Computed values

## Ti (space group P6/mmm, #191), substitutional Co (11-fold site), 1 in 36
PBEsol results
density of states within about 0.4 eV of the Fermi energy: 1.203 states/eV per atom

## In3RhCa2 (space group R-3m, #166), neutral Ca-on-Rh antisite defect, 24-atom cell
PBEsol results
density of states within about 0.4 eV of the Fermi energy: 0.519 states/eV per atom

## Ga4Zn3Ba (space group P4/mmm, #123), Cd atom occupying a Ga lattice site, 1 in 16
HSE06 results
density of states within about 0.4 eV of the Fermi energy: 0.340 states/eV per atom

## Ir5Pd5Ta2 (space group P2/m, #10), 1 + 1 superlattice
AM05+SOC results
density of states within about 0.4 eV of the Fermi energy: 0.832 states/eV per atom

## Rh4VTa3 (space group I4/mmm, #139)
PBEsol results
density of states within about 0.4 eV of the Fermi energy: 0.880 states/eV per atom
G_VRH: 96.03 GPa
Young's modulus E in the Hill approximation: 256.4 GPa
highest Γ-point phonon frequency of the simulation cell: 235.2 cm^-1
ΔH_mix relative to VRh (P4/mmm) and TaRh (P4/mmm): 11.69 meV per atom
ν (Hill average): 0.335

## Co2Ni2CuRu2 (space group Pm)
HSE12 results
density of states within about 0.4 eV of the Fermi energy: 0.310 states/eV per atom
spin polarization around the Fermi energy: -17.19 %
largest atomic spin magnetic moment: 2.334 μB

## CsCl-type AlFe, Os atom occupying a Fe lattice site, 1 in 16
PBEsol results
density of states within about 0.4 eV of the Fermi energy: 1.133 states/eV per atom
spin polarization around the Fermi energy: -59.00 %
total spin moment per cell: 11.18 μB
largest atomic spin magnetic moment: 0.885 μB

## C4N5Se3 (space group P-1, #2), at 4.5 GPa
HSE06+D3(BJ) results
density of states within about 0.4 eV of the Fermi energy: 0.120 states/eV per atom

## Ga2Co2Sc (space group I4/mmm, #139)
revTPSS results
density of states within about 0.4 eV of the Fermi energy: 0.756 states/eV per atom

## hcp Pd (space group P63/mmc)
LDA results
density of states within about 0.4 eV of the Fermi energy: 1.942 states/eV per atom

## Zr3TiSeTe7 (space group P3m1), P substituting for Te (site 6 of 7), 1 in 21
r2SCAN+D3(BJ) results
density of states within about 0.4 eV of the Fermi energy: 0.339 states/eV per atom

## AlY4Cl5 (space group P-1, #2)
r2SCAN results
density of states within about 0.4 eV of the Fermi energy: 0.356 states/eV per atom

## ordered FeSi0.5Ge0.5 (space group P21, #4)
HSE06 results
density of states within about 0.4 eV of the Fermi energy: 0.272 states/eV per atom
spin polarization around the Fermi energy: -8.21 %
largest atomic spin magnetic moment: 2.225 μB

## IrTa (space group Pmma, #51), Cd atom occupying an Ir lattice site (site 2 of 2), 1 in 12
PBEsol results
density of states within about 0.4 eV of the Fermi energy: 0.752 states/eV per atom

## ZnNiRhSc (space group F-43m, #216), Co atom occupying a Ni lattice site, 1 in 8
optPBE-vdW results
remark: doubtful
density of states within about 0.4 eV of the Fermi energy: 0.407 states/eV per atom

## Au3BaGe (space group C2/m, #12)
HSE06 results
density of states within about 0.4 eV of the Fermi energy: 0.347 states/eV per atom

## Sn3S2Se2Te2 (space group P-3m1), P3m1 order with 17% unlike pairs
LDA results
density of states within about 0.4 eV of the Fermi energy: 0.277 states/eV per atom

## ZnRh3La2Ge4 (space group P-4m2, #115), neutral Ge-site vacancy (site 3 of 3), 30-atom cell
optB88-vdW results
density of states within about 0.4 eV of the Fermi energy: 0.612 states/eV per atom

## SrCa2Cu9 (space group R-3m), -1% biaxial strain in the (0001) plane
WC results
density of states within about 0.4 eV of the Fermi energy: 0.444 states/eV per atom

## MnTaB4 (space group P6/mmm, #191), Cu atom occupying a Mn lattice site, 1 in 8
PBEsol results
density of states within about 0.4 eV of the Fermi energy: 0.284 states/eV per atom
spin polarization around the Fermi energy: -5.52 %
total spin moment per cell: 3.54 μB
largest atomic spin magnetic moment: 2.019 μB

## Li2Ge4Sb5As (space group Cm, #8)
PBEsol results
density of states within about 0.4 eV of the Fermi energy: 0.161 states/eV per atom
G_VRH: 15.19 GPa
Young's modulus E in the Hill approximation: 40.06 GPa
ν (Hill average): 0.318
vL (polycrystal): 3.396 km/s
aggregate shear-wave velocity VS: 1.754 km/s

## ordered Hf0.75Ti0.25Al2 (space group R3m, #160)
HISS results
density of states within about 0.4 eV of the Fermi energy: 0.228 states/eV per atom

## Al3SbAs2 (space group P-3m1, #164), P-3m1 order with 17% unlike pairs
PBEsol results
density of states within about 0.4 eV of the Fermi energy: 0.330 states/eV per atom
total energy minus that of the P-3m1 configuration in which 33% of pairs are unlike: 8.023 meV per atom

## Ni5Fe (space group Amm2, #38)
PBEsol results
density of states within about 0.4 eV of the Fermi energy: 1.162 states/eV per atom
spin polarization around the Fermi energy: -58.79 %
largest atomic spin magnetic moment: 2.662 μB

## MoRbTeO6 (space group P-31c, #163)
r2SCAN results
density of states within about 0.4 eV of the Fermi energy: 0.180 states/eV per atom
energy per atom referenced to the P312 atomic arrangement: -0.008 meV per atom

## CrVB4 (space group Pmma, #51)
HSE12s results
density of states within about 0.4 eV of the Fermi energy: 0.186 states/eV per atom
spin polarization around the Fermi energy: 28.93 %
largest atomic spin magnetic moment: 2.703 μB

## Al4PtNiCo4Ir2Ti4 (space group I-42m, #121), +2% uniaxial strain along [001]
BEEF-vdW results
density of states within about 0.4 eV of the Fermi energy: 0.578 states/eV per atom
spin polarization around the Fermi energy: 25.12 %
largest atomic spin magnetic moment: 0.999 μB

## MoWS2Te2 (space group P21/m, #11), I atom occupying a S lattice site (next to 3 W), 1 in 8
HSE06+D3(BJ) results
density of states within about 0.4 eV of the Fermi energy: 0.247 states/eV per atom

## RhZr6As2 (space group P31m, #157)
r2SCAN+D3(BJ)-ATM results
density of states within about 0.4 eV of the Fermi energy: 0.759 states/eV per atom

## SnLa6SiC2 (space group Fm-3m, #225)
HSE06 results
density of states within about 0.4 eV of the Fermi energy: 0.404 states/eV per atom
G_VRH: 46.74 GPa
Young's modulus E in the Hill approximation: 114.0 GPa
single-crystal elastic constant C11: 148.3 GPa
single-crystal elastic constant C12: 27.60 GPa
single-crystal elastic constant C44: 39.37 GPa

## Pt4AlGa3Ge4 (space group P-43m), +1% uniaxial strain along [001]
r2SCAN results
density of states within about 0.4 eV of the Fermi energy: 0.292 states/eV per atom
total energy per atom referenced to zero strain: 0.260 meV per atom
uniaxial stress (tension positive): 0.496 GPa

## ordered Ti3Te0.5S0.5 (space group Amm2, #38), 1 + 1 superlattice
r2SCAN results
density of states within about 0.4 eV of the Fermi energy: 0.819 states/eV per atom